crystal, space group, system, theory, result
Co, P4132, -1.2% biaxial strain in the (001) plane, PBEsol+DMFT, largest screened d-shell local moment in the paramagnetic phase 0.791 μB; largest instantaneous d-shell moment m_inst 1.623 μB; mass enhancement factor 2.107
RhV3O9, C2/c, holes, HSE06 + spin-orbit coupling, "S (900 K, doping 1e+18 cm⁻³) 770 uV/K; S (900 K, doping 1e+19 cm⁻³) 571 uV/K; S (900 K, doping 1e+20 cm⁻³) 372 uV/K; S (900 K, doping 1e+21 cm⁻³) 168 uV/K"